Computed values

crystal; symmetry; case; theory; linear-response Curie temperature TC [K]
Fe4Ni; I4/m; transition: Curie; r2SCAN linear response, Monte Carlo; 1852